Simulation summary

- Rb$_4$AgPu$_3$O$_{12}$ (Im-3m): r2SCAN E$_{hull}$ 0.0 meV atom⁻¹, E$_{coh}$ 4.81 eV per atom, density 7.08 g/cm3, E$_{form}$ (SOC) -2.399 eV per atom
- SrAl4Sb2O12 (I4/m), electrons: HSE06+SOC thermoelectric power at 900 K and a carrier density of 1e+18 cm⁻³ -528 μV/K, thermoelectric power at 900 K and a carrier density of 1e+19 cm⁻³ -332 μV/K, thermoelectric power at 900 K and a carrier density of 1e+20 cm⁻³ -151 μV/K
- Ba$_3$SrSi$_8$O$_8$N$_8$ (P1): r2SCAN clamped-ion dielectric permittivity ε(∞) 3.44, ionic contribution to the dielectric constant 7.55, refractive index 1.85, birefringence 0.058, R (below E$_g$) 0.090, electronic dipole polarizability 40.5 Å³ per formula unit
- film of orthorhombic Co$_2$Si(001) on monoclinic Ta$_2$O$_5$(100): r2SCAN+rVV10 smallest cross-interface atomic separation 1.90 Å, interface dipole potential 0.138 eV